With r²SCAN, we obtain for Ba2NiRuTe6 (P21) (remark: the magnetic order is undecided) a net moment of 0.01 μB per atom. With r²SCAN+U+rVV10, we obtain for Na2CrSnBr6 (P1) a net moment of 0.00 μB per atom. With HSE06, we obtain for Li2VSiO5 (P4/nmm) (remark: the magnetic order is undecided) a net moment of 0.00 μB per atom. As measured, FeCr2O4 (spinel, Fd-3m) has a saturation moment per atom of 0.12 μB (4.2 K, at 10 kOe). With r²SCAN+U, we obtain for iron chromite (FeCr2O4) (Cmcm) a net moment of 0.00 μB per atom. Calculations on InCoGaF6 (C2) with PBEsol yield a net moment of 0.33 μB per atom. With PBEsol+SOC, we obtain for MnWC2 (P63/mmc) (lattice fixed to that of MnWN2) a net moment of 0.10 μB per atom. With r²SCAN, we obtain for TaCu3Po4 (Pc) a net moment of 0.00 μB per atom. Calculations on La6TeI10 (P-1) with r²SCAN+rVV10 yield a net moment of 0.00 μB per atom. With r²SCAN+rVV10, we obtain for Cu2HgSnTe3Se (Cm) a net moment of 0.00 μB per atom. With LDA, we obtain for Co4AlSi3 (Im-3m) a net moment of 0.24 μB per atom. With r²SCAN+U, we obtain for SrGdCrO4 (I4mm) a net moment of 0.00 μB per atom. In the lab, Co2VGa (Fm-3m) shows a saturation moment per atom of 0.487 μB (L2_1). Calculations on L21 Co2VGa with r²SCAN0 yield a net moment of 0.28 μB per atom. Calculations on Ca16Cr15TeO48 (P-1) with r²SCAN+U (remark: the magnetic order is undecided) yield a net moment of 0.30 μB per atom. Calculations on CsRbKAuPb3Sn (Pmn21) with r²SCAN+rVV10 yield a net moment of 0.00 μB per atom. Calculations on Sr4Fe3MoO12 (Im-3m) with r²SCAN+U yield a net moment of 0.00 μB per atom. With r²SCAN+rVV10, we obtain for Rb2PuI4Cl2 (P-1) a net moment of 0.00 μB per atom.